Crystal	Space group	Theory	Result
Ir₃Ni₅	P4/mmm	r2SCAN + spin-orbit coupling	magnetic anisotropy energy density -0.31 MJ/m³; magnetic anisotropy ΔE -0.037 meV per magnetic atom; μ₀M_spin 0.46 T
Cr₂FeIrN	Pmm2	r2SCAN + spin-orbit coupling	magnetic anisotropy energy density 3.02 MJ/m³; magnetic anisotropy ΔE 0.37 meV per magnetic atom
Bi₂Hf₆Mn	P6̄2m	r2SCAN + spin-orbit coupling	magnetic anisotropy energy density 1.66 MJ/m³; magnetic anisotropy ΔE 2.0 meV per magnetic atom
F₃Li₂MnO	P4₁	r2SCAN + spin-orbit coupling	magnetic anisotropy energy density -0.48 MJ/m³; magnetic anisotropy ΔE -0.22 meV per magnetic atom; μ₀M_spin 0.65 T